First-principles data

Ba5AsI5 (space group C2/m)
functional: r²SCAN+rVV10
energy above the convex hull: 29 meV/atom
cohesive energy Ec: 3.72 eV per atom
total DOS at the Fermi energy: 0.44 per eV per atom
γ_bare: 11.3 mJ/(mol K²)
D_calc: 4.79 g/cm3
heat of formation with spin-orbit effects included: -1.754 eV per atom

Cu2ZnSnSe4 (space group I-42m)
functional: r2SCAN
vibrational contribution to the entropy at 50 K: 44.8 J/(mol K)
vibrational contribution to the entropy at 100 K: 119.2 J/(mol K)
vibrational contribution to the entropy at 200 K: 232.0 J/(mol K)
vibrational contribution to the entropy at 298 K: 306.4 J/(mol K)
vibrational contribution to the entropy at 600 K: 442.4 J/(mol K)
vibrational contribution to the entropy at 1000 K: 544.0 J/(mol K)